{"compound": "Ca3Cu2Si4O14", "space_group": "C2/c", "method": "r2SCAN", "remark": "elastically unstable", "elastic constant (C11) [GPa]": 80.3, "elastic constant (C12) [GPa]": 70.6, "elastic constant (C13) [GPa]": 43.1, "elastic constant (C22) [GPa]": 175, "elastic constant (C23) [GPa]": 69.1, "elastic constant (C33) [GPa]": 146}
{"compound": "Na2(SH)I", "space_group": "P21/m", "method": "r2SCAN", "elastic constant (C11) [GPa]": 33.8, "elastic constant (C12) [GPa]": 12.2, "elastic constant (C13) [GPa]": 12.1, "elastic constant (C22) [GPa]": 33.2, "elastic constant (C23) [GPa]": 17.0, "elastic constant (C33) [GPa]": 31.5}
{"compound": "monoclinic Sm2Te4O11", "space_group": "C2/c", "method": "r2SCAN", "elastic constant (C46) [GPa]": -11.1}
{"compound": "Pd2PtGa", "space_group": "P4/mbm", "method": "r2SCAN", "elastic constant (C11) [GPa]": 282, "elastic constant (C12) [GPa]": 125, "elastic constant (C13) [GPa]": 164, "elastic constant (C33) [GPa]": 254, "elastic constant (C44) [GPa]": 73.1, "elastic constant (C66) [GPa]": 37.9}
{"compound": "Ba5Ge3", "space_group": "P4/ncc", "method": "r2SCAN", "elastic constant (C11) [GPa]": 45.4, "elastic constant (C12) [GPa]": 14.3, "elastic constant (C13) [GPa]": 17.1, "elastic constant (C33) [GPa]": 40.5, "elastic constant (C44) [GPa]": 13.5, "elastic constant (C66) [GPa]": 20.1}
{"compound": "tetragonal FeZrTaO6", "space_group": "P42nm", "method": "r2SCAN+U", "elastic constant (C11) [GPa]": 272, "elastic constant (C12) [GPa]": 184, "elastic constant (C13) [GPa]": 154, "elastic constant (C33) [GPa]": 448, "elastic constant (C44) [GPa]": 99.6, "elastic constant (C66) [GPa]": 194}
{"compound": "La2Ir4CuSn3", "space_group": "P-4m2", "method": "r2SCAN", "elastic constant (C11) [GPa]": 181, "elastic constant (C12) [GPa]": 103, "elastic constant (C13) [GPa]": 120, "elastic constant (C33) [GPa]": 192, "elastic constant (C44) [GPa]": 30.5, "elastic constant (C66) [GPa]": 40.7}
{"compound": "Sr2HfZrAs4", "space_group": "P2/m", "method": "r2SCAN", "elastic constant (C46) [GPa]": 20.8}